{"formula": "orthorhombic Na2FeO3", "sg": "Cmc21", "xc": "PBEsol", "unit cell volume [Å³]": 335.5, "number of formula units Z": 4}